YCoRuGe2 (space group I-4m2) was studied in LAK, where its electronic density of states near the Fermi level (within about 0.2 eV) equals 0.391 states/eV per atom. Within r2SCAN + SOC, cadmium selenide (space group I4/m) is found to have a valence-band spin splitting of 0.00 meV, a VB spin-splitting coefficient α of 0.00 eV Å, a SOC-induced conduction-band spin splitting of 0.00 meV and a CB spin-splitting coefficient α of 0.00 eV Å. Within MS-B86bl, TaS2 (space group R-3m) is found to have an electronic density of states near the Fermi level (within about 0.4 eV) of 0.455 states/eV per atom. Within EAM (force field), TiNiCuAl (space group F-43m) is found to have a V/N of 14.2 Å³/atom.